Computed values

* La₂N₂Ni (I4/mmm, #139): r²SCAN volume of the conventional unit cell 170.3 Å³, number of formula units Z 2